Computed values

crystal  symmetry  theory  theoretical density [g/cc]
PSF3  Pnma, orthorhombic  r2SCAN+D3  2.15